Within DFT-r2SCAN, AgVO3 [P21/m] is found to have a single-crystal elastic constant C44 of 6.6 GPa, a single-crystal elastic constant C55 of 4.4 GPa, a single-crystal elastic constant C66 of 13.8 GPa, a single-crystal elastic constant C15 of -6.1 GPa, a single-crystal elastic constant C25 of -3.8 GPa and a single-crystal elastic constant C35 of -1.6 GPa.
La6PdAg5 [Cmmm] was studied in DFT-r2SCAN, where its single-crystal elastic constant C11 equals 77.4 GPa, its single-crystal elastic constant C12 equals 44.0 GPa, its single-crystal elastic constant C13 equals 46.8 GPa, its single-crystal elastic constant C22 equals 82.0 GPa, its single-crystal elastic constant C23 equals 47.0 GPa and its single-crystal elastic constant C33 equals 78.4 GPa.
Within DFT-r2SCAN, Ir2Pd3 [R-3m] is found to have a single-crystal elastic constant C11 of 428 GPa, a single-crystal elastic constant C12 of 186 GPa, a single-crystal elastic constant C13 of 149 GPa, a single-crystal elastic constant C33 of 404 GPa, a single-crystal elastic constant C44 of 77.2 GPa and a single-crystal elastic constant C14 of -28.4 GPa.
BaLaAuSe3 [Cmcm] was studied in r²SCAN+rVV10, where its single-crystal elastic constant C44 equals 8.7 GPa, its single-crystal elastic constant C55 equals 24.7 GPa and its single-crystal elastic constant C66 equals 36.4 GPa.
Within DFT-r2SCAN, beta′-TiCu4 is found to have a single-crystal elastic constant C11 of 210 GPa, a single-crystal elastic constant C12 of 120 GPa, a single-crystal elastic constant C13 of 147 GPa, a single-crystal elastic constant C33 of 191 GPa, a single-crystal elastic constant C44 of 94.0 GPa and a single-crystal elastic constant C66 of 85.2 GPa.
InTaO4 [Cmmm] was studied in DFT-r2SCAN, where its single-crystal elastic constant C44 equals 61.2 GPa, its single-crystal elastic constant C55 equals 119 GPa and its single-crystal elastic constant C66 equals 29.7 GPa.
CdBeO2 [Pna21] was studied in DFT-r2SCAN, where its single-crystal elastic constant C11 equals 202 GPa, its single-crystal elastic constant C12 equals 129 GPa, its single-crystal elastic constant C13 equals 87.5 GPa, its single-crystal elastic constant C22 equals 243 GPa, its single-crystal elastic constant C23 equals 131 GPa and its single-crystal elastic constant C33 equals 279 GPa.
CeCoSb2 [P4/nmm] was studied in DFT-r2SCAN, where its single-crystal elastic constant C11 equals 120 GPa, its single-crystal elastic constant C12 equals 34.7 GPa, its single-crystal elastic constant C13 equals 17.1 GPa, its single-crystal elastic constant C33 equals 81.2 GPa, its single-crystal elastic constant C44 equals 41.6 GPa and its single-crystal elastic constant C66 equals 57.0 GPa.
Within DFT-r2SCAN, TbPtSi [Pnma] is found to have a single-crystal elastic constant C11 of 199 GPa, a single-crystal elastic constant C12 of 80.1 GPa, a single-crystal elastic constant C13 of 93.1 GPa, a single-crystal elastic constant C22 of 252 GPa, a single-crystal elastic constant C23 of 124 GPa and a single-crystal elastic constant C33 of 218 GPa.
Within r²SCAN+rVV10, Sr2MnGeSe5 [Cmc21] is found to have a single-crystal elastic constant C11 of 100 GPa, a single-crystal elastic constant C12 of 28.0 GPa, a single-crystal elastic constant C13 of 28.7 GPa, a single-crystal elastic constant C22 of 53.9 GPa, a single-crystal elastic constant C23 of 31.9 GPa and a single-crystal elastic constant C33 of 68.1 GPa.
Within DFT-r2SCAN, Rb3H6TeO6Cl3 [R-3c] is found to have a single-crystal elastic constant C11 of 38.4 GPa, a single-crystal elastic constant C12 of 16.4 GPa, a single-crystal elastic constant C13 of 12.5 GPa, a single-crystal elastic constant C33 of 20.0 GPa, a single-crystal elastic constant C44 of 6.2 GPa and a single-crystal elastic constant C14 of -0.8 GPa.
Within DFT-r2SCAN, Sc4Pt2CuZn [R-3m] is found to have a single-crystal elastic constant C11 of 188 GPa, a single-crystal elastic constant C12 of 90.3 GPa, a single-crystal elastic constant C13 of 81.8 GPa, a single-crystal elastic constant C33 of 197 GPa, a single-crystal elastic constant C44 of 41.3 GPa and a single-crystal elastic constant C14 of -10.4 GPa.
Fe3NiSi4 [R3] was studied in DFT-r2SCAN, where its single-crystal elastic constant C15 equals -1.9 GPa.
Within r²SCAN+rVV10, La2SbSe [R-3m] is found to have a single-crystal elastic constant C11 of 111 GPa, a single-crystal elastic constant C12 of 34.6 GPa, a single-crystal elastic constant C13 of 50.9 GPa, a single-crystal elastic constant C33 of 91.0 GPa, a single-crystal elastic constant C44 of 55.5 GPa and a single-crystal elastic constant C14 of 22.7 GPa.
Within DFT-r2SCAN, CuIn3P2S2 [P-4m2] is found to have a single-crystal elastic constant C11 of 123 GPa, a single-crystal elastic constant C12 of 33.6 GPa, a single-crystal elastic constant C13 of 57.1 GPa, a single-crystal elastic constant C33 of 90.9 GPa, a single-crystal elastic constant C44 of 39.6 GPa and a single-crystal elastic constant C66 of 18.6 GPa.
NaInW2O8 [P2/c] was studied in DFT-r2SCAN, where its single-crystal elastic constant C44 equals 64.1 GPa, its single-crystal elastic constant C55 equals 49.8 GPa, its single-crystal elastic constant C66 equals 31.6 GPa, its single-crystal elastic constant C15 equals 0.2 GPa, its single-crystal elastic constant C25 equals -16.6 GPa and its single-crystal elastic constant C35 equals 14.4 GPa.
AgTeSe3 [C2/m] was studied in r²SCAN+rVV10, where its single-crystal elastic constant C46 equals 1.2 GPa.
TiV5 [P-1] was studied in DFT-r2SCAN, where its single-crystal elastic constant C24 equals -0.1 GPa, its single-crystal elastic constant C25 equals -0.4 GPa, its single-crystal elastic constant C26 equals -16.1 GPa, its single-crystal elastic constant C34 equals 0.8 GPa, its single-crystal elastic constant C35 equals -1.1 GPa and its single-crystal elastic constant C36 equals 5.8 GPa.
NbNiPt5 [P4/mmm] was studied in DFT-r2SCAN, where its single-crystal elastic constant C11 equals 342 GPa, its single-crystal elastic constant C12 equals 177 GPa, its single-crystal elastic constant C13 equals 193 GPa, its single-crystal elastic constant C33 equals 281 GPa, its single-crystal elastic constant C44 equals 127 GPa and its single-crystal elastic constant C66 equals 121 GPa.
Within DFT-r2SCAN, double perovskite Ca2InOsO6 is found to have a single-crystal elastic constant C44 of 83.5 GPa, a single-crystal elastic constant C55 of 64.6 GPa, a single-crystal elastic constant C66 of 81.2 GPa, a single-crystal elastic constant C15 of -2.8 GPa, a single-crystal elastic constant C25 of 4.5 GPa and a single-crystal elastic constant C35 of -4.6 GPa.
ZrTa3Nb4 [P4/mmm] was studied in DFT-r2SCAN, where its single-crystal elastic constant C11 equals 221 GPa, its single-crystal elastic constant C12 equals 152 GPa, its single-crystal elastic constant C13 equals 136 GPa, its single-crystal elastic constant C33 equals 223 GPa, its single-crystal elastic constant C44 equals 32.2 GPa and its single-crystal elastic constant C66 equals 45.5 GPa.
Within DFT-r2SCAN, CaYGa [Pnma] is found to have a single-crystal elastic constant C11 of 23.7 GPa, a single-crystal elastic constant C12 of 31.5 GPa, a single-crystal elastic constant C13 of 32.8 GPa, a single-crystal elastic constant C22 of 88.8 GPa, a single-crystal elastic constant C23 of 39.3 GPa and a single-crystal elastic constant C33 of 81.2 GPa.
ZrV(PO4)2 [C2/m] was studied in r²SCAN+U, where its single-crystal elastic constant C46 equals 9.6 GPa.
Y4Bi2AsSe [P2/m] was studied in r²SCAN+rVV10, where its single-crystal elastic constant C46 equals 19.0 GPa.